DFT results

Compound  Symmetry  Functional  Result
BaPdTe3Th  Cmcm  r2SCAN+rVV10  principal EFG component Vzz at the Ba site 2.53 ×10²¹ V/m²; asymmetry parameter η of the Ba EFG tensor 0.55; absolute value of eQV_zz/h at the barium nucleus 14.4 MHz; highest nuclear quadrupole resonance frequency of barium 7.57 MHz; principal EFG component Vzz at the Th site -8.42 ×10²¹ V/m²; asymmetry parameter η of the Th EFG tensor 0.99
Rh2AuZn8  C2/m  r2SCAN  principal EFG component Vzz at the Rh site -3.18 ×10²¹ V/m²; asymmetry parameter η of the Rh EFG tensor 0.82
TeY8  P-62m  r2SCAN  principal EFG component Vzz at the Te site -15.4 ×10²¹ V/m²; asymmetry parameter η of the Te EFG tensor 0.00
Sc2Ti4Si3N3  C2/c  r2SCAN  principal EFG component Vzz at the Sc site 0.19 ×10²¹ V/m²; asymmetry parameter η of the Sc EFG tensor 0.71; absolute value of eQV_zz/h at the scandium nucleus 1.01 MHz; highest nuclear quadrupole resonance frequency of scandium 0.204 MHz
BrO4PbTc  C2/m  r2SCAN+rVV10  principal EFG component Vzz at the Br site -14.4 ×10²¹ V/m²; asymmetry parameter η of the Br EFG tensor 0.67; absolute value of eQV_zz/h at the bromine nucleus 108 MHz; highest nuclear quadrupole resonance frequency of bromine 57.7 MHz
LaRhY2  Cmcm  r2SCAN  principal EFG component Vzz at the La site -3.42 ×10²¹ V/m²; asymmetry parameter η of the La EFG tensor 0.46; absolute value of eQV_zz/h at the lanthanum nucleus 17.0 MHz; highest nuclear quadrupole resonance frequency of lanthanum 3.57 MHz; principal EFG component Vzz at the Y site 2.11 ×10²¹ V/m²; asymmetry parameter η of the Y EFG tensor 0.27
CrB-type SiYb  -  r2SCAN  principal EFG component Vzz at the Si site -2.88 ×10²¹ V/m²; asymmetry parameter η of the Si EFG tensor 0.79
C6H8ClNO  P21/c  r2SCAN+rVV10  principal EFG component Vzz at the O site 14.9 ×10²¹ V/m²; asymmetry parameter η of the O EFG tensor 0.73; absolute value of eQV_zz/h at the oxygen nucleus 9.21 MHz; highest nuclear quadrupole resonance frequency of oxygen 2.55 MHz; principal EFG component Vzz at the N site 2.03 ×10²¹ V/m²; asymmetry parameter η of the N EFG tensor 0.50
FrGdO8W2  C2/c  r2SCAN+U  principal EFG component Vzz at the W site 29.4 ×10²¹ V/m²; asymmetry parameter η of the W EFG tensor 0.69
TeTi2  Cmcm  r2SCAN  principal EFG component Vzz at the Te site 9.14 ×10²¹ V/m²; asymmetry parameter η of the Te EFG tensor 0.48
IrMg4Zn  I4/mcm  r2SCAN  principal EFG component Vzz at the Mg site -2.43 ×10²¹ V/m²; asymmetry parameter η of the Mg EFG tensor 0.98; absolute value of eQV_zz/h at the magnesium nucleus 11.7 MHz; highest nuclear quadrupole resonance frequency of magnesium 3.10 MHz; principal EFG component Vzz at the Zn site -9.84 ×10²¹ V/m²; asymmetry parameter η of the Zn EFG tensor 0.00
RbSnI2Br  P21/m  r2SCAN+rVV10  principal EFG component Vzz at the Rb site -1.45 ×10²¹ V/m²; asymmetry parameter η of the Rb EFG tensor 0.04; absolute value of eQV_zz/h at the rubidium nucleus 4.69 MHz; highest nuclear quadrupole resonance frequency of rubidium 2.34 MHz; principal EFG component Vzz at the Sn site -9.77 ×10²¹ V/m²; asymmetry parameter η of the Sn EFG tensor 0.10
Pd6PtZr  P4/mmm  r2SCAN  principal EFG component Vzz at the Zr site -3.31 ×10²¹ V/m²; asymmetry parameter η of the Zr EFG tensor 0.00; absolute value of eQV_zz/h at the zirconium nucleus 14.1 MHz; highest nuclear quadrupole resonance frequency of zirconium 4.23 MHz
CaNiO6Ti2  C2/c  r2SCAN+U  principal EFG component Vzz at the Ca site -4.09 ×10²¹ V/m²; asymmetry parameter η of the Ca EFG tensor 0.28; absolute value of eQV_zz/h at the calcium nucleus 4.03 MHz; highest nuclear quadrupole resonance frequency of calcium 0.857 MHz; principal EFG component Vzz at the Ni site -2.22 ×10²¹ V/m²; asymmetry parameter η of the Ni EFG tensor 0.35
Er3CuGeS7  P63  r2SCAN  principal EFG component Vzz at the Cu site 9.60 ×10²¹ V/m²; asymmetry parameter η of the Cu EFG tensor 0.00; absolute value of eQV_zz/h at the copper nucleus 51.1 MHz; highest nuclear quadrupole resonance frequency of copper 25.5 MHz; principal EFG component Vzz at the Ge site -1.52 ×10²¹ V/m²; asymmetry parameter η of the Ge EFG tensor 0.00
AuCuNbTi  P4mm  r2SCAN  principal EFG component Vzz at the Ti site 1.57 ×10²¹ V/m²; asymmetry parameter η of the Ti EFG tensor 0.00; absolute value of eQV_zz/h at the titanium nucleus 9.37 MHz; highest nuclear quadrupole resonance frequency of titanium 2.01 MHz; principal EFG component Vzz at the Nb site 3.87 ×10²¹ V/m²; asymmetry parameter η of the Nb EFG tensor 0.00
Pd3Si  I-4  r2SCAN  principal EFG component Vzz at the Si site 0.83 ×10²¹ V/m²; asymmetry parameter η of the Si EFG tensor 0.72
AuCl2HRb4  P2/m  r2SCAN+rVV10  principal EFG component Vzz at the H site -0.009 ×10²¹ V/m²; asymmetry parameter η of the H EFG tensor 0.39; absolute value of eQV_zz/h at the hydrogen nucleus 0.0006 MHz; highest nuclear quadrupole resonance frequency of hydrogen 0.0005 MHz
GeIn2Sr3  Cmcm  r2SCAN  principal EFG component Vzz at the In site -8.57 ×10²¹ V/m²; asymmetry parameter η of the In EFG tensor 0.70; absolute value of eQV_zz/h at the indium nucleus 160 MHz; highest nuclear quadrupole resonance frequency of indium 25.6 MHz; principal EFG component Vzz at the Ge site -6.75 ×10²¹ V/m²; asymmetry parameter η of the Ge EFG tensor 0.43
Ba2InTiO6  Fm-3m  r2SCAN  principal EFG component Vzz at the Ba site 0.00 ×10²¹ V/m²; principal EFG component Vzz at the In site 0.00 ×10²¹ V/m²; principal EFG component Vzz at the Ti site 0.00 ×10²¹ V/m²; principal EFG component Vzz at the O site 3.29 ×10²¹ V/m²; asymmetry parameter η of the O EFG tensor 0.00; absolute value of eQV_zz/h at the oxygen nucleus 2.04 MHz
Cs4LiNp3O12  I4/mmm  r2SCAN+U  principal EFG component Vzz at the Cs site 6.16 ×10²¹ V/m²; asymmetry parameter η of the Cs EFG tensor 0.16; absolute value of eQV_zz/h at the cesium nucleus 0.511 MHz; highest nuclear quadrupole resonance frequency of cesium 0.109 MHz; principal EFG component Vzz at the Li site 0.00 ×10²¹ V/m²
Rh2SbSc  P4/mmm  r2SCAN  principal EFG component Vzz at the Sb site 6.68 ×10²¹ V/m²; asymmetry parameter η of the Sb EFG tensor 0.00; absolute value of eQV_zz/h at the antimony nucleus 87.8 MHz; highest nuclear quadrupole resonance frequency of antimony 26.3 MHz
Pd2AsO4  P-1  r2SCAN  principal EFG component Vzz at the As site -26.4 ×10²¹ V/m²; asymmetry parameter η of the As EFG tensor 0.36; absolute value of eQV_zz/h at the arsenic nucleus 199 MHz; highest nuclear quadrupole resonance frequency of arsenic 102 MHz
GaIn2Y  P4/mmm  r2SCAN  principal EFG component Vzz at the Ga site 7.92 ×10²¹ V/m²; asymmetry parameter η of the Ga EFG tensor 0.00; absolute value of eQV_zz/h at the gallium nucleus 32.8 MHz; highest nuclear quadrupole resonance frequency of gallium 16.4 MHz